First-principles data

[DFT (r2SCAN)] BaPd3As [P4/nmm, no. 129]: Ba 5d contribution to N(EF) in states per eV per Ba atom = 0.17, Pd 4d contribution to N(EF) in states per eV per Pd atom = 0.45, As 4s contribution to N(EF) in states per eV per As atom = 0.015, As 4p contribution to N(EF) in states per eV per As atom = 0.75